{"formula": "Ba2SiP2", "sg": "P2_1/c", "xc": "r2SCAN + spin-orbit coupling", "remark": "The undoped crystal's own electrons and holes change the coefficient by 10 μV/K or more up to 10¹⁸ per cm³ at 600 K and up to 10¹⁹ at 900 K, and the second set's often at heavier doping and lower temperature too. Those values, of which some even have their sign reversed, hang on the gap, and on giving electrons and holes the same relaxation time. r2SCAN usually makes a gap too narrow. HSE06 gives these bands a gap of 0.80 eV", "intrinsic thermopower at room temperature with a scattering rate proportional to the density of states [uV/K]": -204, "intrinsic thermopower at 600 K with a scattering rate proportional to the density of states [uV/K]": -184, "intrinsic thermopower at 900 K with a scattering rate proportional to the density of states [uV/K]": -185}
{"formula": "ThAgPO", "sg": "P4/nmm", "xc": "r2SCAN + spin-orbit coupling", "remark": "The undoped crystal's own electrons and holes change the coefficient by 10 μV/K or more up to 10¹⁸ per cm³ at 300 K, up to 10¹⁹ at 600 K and up to 10¹⁹ at 900 K, and the second set's often at heavier doping and lower temperature too. Those values hang on the gap, and on giving electrons and holes the same relaxation time. r2SCAN usually makes a gap too narrow. HSE06 gives these bands a gap of 0.30 eV", "intrinsic thermopower at room temperature with a scattering rate proportional to the density of states [uV/K]": -39, "intrinsic thermopower at 600 K with a scattering rate proportional to the density of states [uV/K]": -43, "intrinsic thermopower at 900 K with a scattering rate proportional to the density of states [uV/K]": -42}
{"formula": "SrSn3Te4", "sg": "P4/mmm", "xc": "HSE06 + spin-orbit coupling", "intrinsic thermopower at room temperature with a scattering rate proportional to the density of states [uV/K]": 198, "intrinsic thermopower at 600 K with a scattering rate proportional to the density of states [uV/K]": 46}
{"formula": "Y2GeNbN5", "sg": "Cmc2_1", "xc": "HSE06 + spin-orbit coupling", "intrinsic thermopower at 600 K with a scattering rate proportional to the density of states [uV/K]": -612, "intrinsic thermopower at 900 K with a scattering rate proportional to the density of states [uV/K]": -479}
{"formula": "CaIrIn4", "sg": "Pmma", "xc": "HSE06 + spin-orbit coupling", "intrinsic thermopower at room temperature with a scattering rate proportional to the density of states [uV/K]": -9, "intrinsic thermopower at 600 K with a scattering rate proportional to the density of states [uV/K]": -17, "intrinsic thermopower at 900 K with a scattering rate proportional to the density of states [uV/K]": -24}
{"formula": "TiS5", "sg": "Cmcm", "xc": "r2SCAN + spin-orbit coupling", "remark": "The undoped crystal's own electrons and holes change the coefficient by 10 μV/K or more up to 10¹⁹ per cm³ at 300 K, up to 10¹⁹ at 600 K and up to 10²⁰ at 900 K, and the second set's often at heavier doping and lower temperature too. Those values, of which some even have their sign reversed, hang on the gap, and on giving electrons and holes the same relaxation time. r2SCAN usually makes a gap too narrow. HSE06 gives these bands a gap of 0.06 eV", "intrinsic thermopower at room temperature with a scattering rate proportional to the density of states [uV/K]": 5, "intrinsic thermopower at 600 K with a scattering rate proportional to the density of states [uV/K]": 3, "intrinsic thermopower at 900 K with a scattering rate proportional to the density of states [uV/K]": 12}
{"formula": "BaSr3Bi2O", "sg": "I4mm", "xc": "r2SCAN + spin-orbit coupling", "remark": "The undoped crystal's own electrons and holes change the coefficient by 10 μV/K or more up to 10¹⁹ per cm³ at 900 K, and the second set's often at heavier doping and lower temperature too. Those values hang on the gap, and on giving electrons and holes the same relaxation time. r2SCAN usually makes a gap too narrow. HSE06 gives these bands a gap of 0.68 eV", "intrinsic thermopower at room temperature with a scattering rate proportional to the density of states [uV/K]": -265, "intrinsic thermopower at 600 K with a scattering rate proportional to the density of states [uV/K]": -151, "intrinsic thermopower at 900 K with a scattering rate proportional to the density of states [uV/K]": -105}
{"formula": "wurtzite indium(III) arsenide", "sg": "P6_3mc", "xc": "r2SCAN + spin-orbit coupling", "remark": "The undoped crystal's own electrons and holes change the coefficient by 10 μV/K or more up to 10¹⁸ per cm³ at 300 K, up to 10¹⁹ at 600 K and up to 10¹⁹ at 900 K, and the second set's often at heavier doping and lower temperature too. Those values, of which some even have their sign reversed, hang on the gap, and on giving electrons and holes the same relaxation time. r2SCAN usually makes a gap too narrow. HSE06 gives these bands a gap of 0.36 eV", "intrinsic thermopower at room temperature with a scattering rate proportional to the density of states [uV/K]": -144, "intrinsic thermopower at 600 K with a scattering rate proportional to the density of states [uV/K]": -71, "intrinsic thermopower at 900 K with a scattering rate proportional to the density of states [uV/K]": -52}
{"formula": "BeCdSn2P4", "sg": "I-4", "xc": "HSE06 + spin-orbit coupling", "intrinsic thermopower at 900 K with a scattering rate proportional to the density of states [uV/K]": -407}
{"formula": "half-Heusler yttrium platinum antimonide", "xc": "HSE06 + spin-orbit coupling", "intrinsic thermopower at room temperature with a scattering rate proportional to the density of states [uV/K]": -443, "intrinsic thermopower at 600 K with a scattering rate proportional to the density of states [uV/K]": 250, "intrinsic thermopower at 900 K with a scattering rate proportional to the density of states [uV/K]": 260}
{"formula": "LiNdGe", "sg": "P-62m", "xc": "r2SCAN + spin-orbit coupling", "remark": "The undoped crystal's own electrons and holes change the coefficient by 10 μV/K or more up to 10²⁰ per cm³ at 300 K, up to 10²⁰ at 600 K and up to 10²¹ at 900 K, and the second set's often at heavier doping and lower temperature too. Those values, of which some even have their sign reversed, hang on the overlap, and on giving electrons and holes the same relaxation time. r2SCAN can close a real gap. In the DFT code and without spin-orbit coupling, HSE06 gives these bands no gap", "intrinsic thermopower at room temperature with a scattering rate proportional to the density of states [uV/K]": -62, "intrinsic thermopower at 600 K with a scattering rate proportional to the density of states [uV/K]": -53, "intrinsic thermopower at 900 K with a scattering rate proportional to the density of states [uV/K]": -44}
{"formula": "Li3PrBi2", "sg": "P-3m1", "xc": "HSE", "intrinsic thermopower at room temperature with a scattering rate proportional to the density of states [uV/K]": 69, "intrinsic thermopower at 600 K with a scattering rate proportional to the density of states [uV/K]": 72, "intrinsic thermopower at 900 K with a scattering rate proportional to the density of states [uV/K]": 66}
{"formula": "BiMgO3", "sg": "P2_1/c", "xc": "r2SCAN + spin-orbit coupling", "intrinsic thermopower at 900 K with a scattering rate proportional to the density of states [uV/K]": -705}
{"formula": "pyrite-type PdN2", "sg": "Pa-3", "xc": "r2SCAN + spin-orbit coupling", "remark": "The undoped crystal's own electrons and holes change the coefficient by 10 μV/K or more up to 10²⁰ per cm³ at 300 K, up to 10²¹ at 600 K and up to 10²¹ at 900 K, and the second set's often at heavier doping and lower temperature too. Those values hang on the gap, and on giving electrons and holes the same relaxation time. r2SCAN usually makes a gap too narrow. HSE06 gives these bands a gap of 0.16 eV", "intrinsic thermopower at 600 K with a scattering rate proportional to the density of states [uV/K]": -40, "intrinsic thermopower at 900 K with a scattering rate proportional to the density of states [uV/K]": -32}
{"formula": "SrCuSeF", "sg": "P4/nmm", "xc": "r2SCAN + spin-orbit coupling", "intrinsic thermopower at 900 K with a scattering rate proportional to the density of states [uV/K]": -944}
{"formula": "CoGeS", "sg": "P21/c", "xc": "r2SCAN + spin-orbit coupling", "remark": "The undoped crystal's own electrons and holes change the coefficient by 10 μV/K or more up to 10¹⁸ per cm³ at 300 K, up to 10²⁰ at 600 K and up to 10²⁰ at 900 K, and the second set's often at heavier doping and lower temperature too. Those values hang on the gap, and on giving electrons and holes the same relaxation time. r2SCAN usually makes a gap too narrow. HSE06 gives these bands a gap of 0.39 eV", "intrinsic thermopower at room temperature with a scattering rate proportional to the density of states [uV/K]": 375, "intrinsic thermopower at 600 K with a scattering rate proportional to the density of states [uV/K]": 214, "intrinsic thermopower at 900 K with a scattering rate proportional to the density of states [uV/K]": 147}
{"formula": "Ba2MgAsP", "sg": "Cmc2_1", "xc": "r2SCAN + spin-orbit coupling", "remark": "The undoped crystal's own electrons and holes change the coefficient by 10 μV/K or more up to 10¹⁸ per cm³ at 900 K, and the second set's often at heavier doping and lower temperature too. Those values hang on the gap, and on giving electrons and holes the same relaxation time. r2SCAN usually makes a gap too narrow. HSE06 gives these bands a gap of 1.37 eV", "intrinsic thermopower at 600 K with a scattering rate proportional to the density of states [uV/K]": -590, "intrinsic thermopower at 900 K with a scattering rate proportional to the density of states [uV/K]": -455}
{"formula": "copper gallium disulfide (CuGaS2)", "sg": "Pmn2_1", "xc": "HSE06 + spin-orbit coupling", "intrinsic thermopower at 600 K with a scattering rate proportional to the density of states [uV/K]": -606, "intrinsic thermopower at 900 K with a scattering rate proportional to the density of states [uV/K]": -406}
{"formula": "cadmium uranate (CdUO4)", "sg": "Cmmm", "xc": "r2SCAN + spin-orbit coupling", "remark": "The holes are so heavy that they may hop rather than move in bands, which the calculation assumes", "intrinsic thermopower at 900 K with a scattering rate proportional to the density of states [uV/K]": 679}